{"formula": "ScMgHfAg", "sg": "#99", "xc": "r²SCAN", "states at the Fermi level [per eV per atom]": 0.74}
{"formula": "CaScAl4", "sg": "F-43m", "xc": "r²SCAN", "states at the Fermi level [per eV per atom]": 0.54}
{"formula": "Sc6SnP2S3", "sg": "C2/m", "xc": "r²SCAN", "states at the Fermi level [per eV per atom]": 0.34}
{"formula": "Mg6ZnGa", "sg": "#38", "xc": "r²SCAN", "states at the Fermi level [per eV per atom]": 0.32}
{"formula": "KCoTc2O8", "sg": "#147", "xc": "r2SCAN+U", "states at the Fermi level [per eV per atom]": 0.41}
{"formula": "SrAu2Al", "sg": "Pnma", "xc": "r²SCAN", "states at the Fermi level [per eV per atom]": 0.39}
{"formula": "Sr3Ga3Al8", "sg": "#71", "xc": "r²SCAN", "states at the Fermi level [per eV per atom]": 0.34}
{"formula": "MnPdPt2", "sg": "I4/mmm", "xc": "r²SCAN", "states at the Fermi level [per eV per atom]": 1.10}
{"formula": "Rh2In2Ga", "sg": "#71", "xc": "r²SCAN", "states at the Fermi level [per eV per atom]": 0.37}
{"formula": "ScPtAl2", "sg": "#63", "xc": "r²SCAN", "states at the Fermi level [per eV per atom]": 0.37}
{"formula": "Zr2V2C3", "sg": "#12", "xc": "r²SCAN", "states at the Fermi level [per eV per atom]": 0.45}
{"formula": "Cu3InTe4", "sg": "#115", "xc": "r2SCAN+rVV10", "states at the Fermi level [per eV per atom]": 0.44}
{"formula": "PbSnSe2", "sg": "#123", "xc": "r2SCAN+rVV10", "states at the Fermi level [per eV per atom]": 0.010}
{"formula": "CaRu2Al9", "sg": "#191", "xc": "r²SCAN", "states at the Fermi level [per eV per atom]": 0.23}
{"formula": "TiNbMoGa", "sg": "#99", "xc": "r²SCAN", "states at the Fermi level [per eV per atom]": 0.38}
{"formula": "Sc2TiB6", "sg": "#191", "xc": "r²SCAN", "states at the Fermi level [per eV per atom]": 0.27}
{"formula": "MnFe4B2P", "sg": "#140", "xc": "r²SCAN", "states at the Fermi level [per eV per atom]": 0.58}
{"formula": "Au4Bi3Sb", "sg": "#221", "xc": "r2SCAN+rVV10", "states at the Fermi level [per eV per atom]": 0.48}
{"formula": "NiGeTe", "sg": "#14", "xc": "r²SCAN", "states at the Fermi level [per eV per atom]": 0.23}
{"formula": "Ba8Fe3N8", "sg": "#12", "xc": "r²SCAN", "states at the Fermi level [per eV per atom]": 0.17}
{"formula": "ScZr2Ru", "sg": "P4mm", "xc": "r²SCAN", "states at the Fermi level [per eV per atom]": 0.70}
{"formula": "Cr3CoB3", "sg": "Cmcm", "xc": "r²SCAN", "states at the Fermi level [per eV per atom]": 0.50}
{"formula": "FePd2", "sg": "#139", "xc": "r²SCAN", "states at the Fermi level [per eV per atom]": 0.58}
{"formula": "Ti3RhIr2Ga3", "sg": "#189", "xc": "r²SCAN", "states at the Fermi level [per eV per atom]": 0.15}
{"formula": "BaSrCuGe", "sg": "#160", "xc": "r2SCAN+rVV10", "states at the Fermi level [per eV per atom]": 0.67}
{"formula": "Zr8Co2Pt", "sg": "#12", "xc": "r²SCAN", "states at the Fermi level [per eV per atom]": 0.80}
{"formula": "Na2AgPbF6", "sg": "#146", "xc": "r²SCAN", "states at the Fermi level [per eV per atom]": 0.28}
{"formula": "Sc3Ni7Ga2", "sg": "#166", "xc": "r²SCAN", "states at the Fermi level [per eV per atom]": 0.69}
{"formula": "K4Y3MnTe8", "sg": "#166", "xc": "r2SCAN+rVV10", "states at the Fermi level [per eV per atom]": 0.23}
{"formula": "Zr4GaSn", "sg": "#124", "xc": "r²SCAN", "states at the Fermi level [per eV per atom]": 0.79}
{"formula": "LaNiCu2", "sg": "#2", "xc": "r²SCAN", "states at the Fermi level [per eV per atom]": 0.52}
{"formula": "TiTa5Nb2", "sg": "#139", "xc": "r²SCAN", "states at the Fermi level [per eV per atom]": 1.38}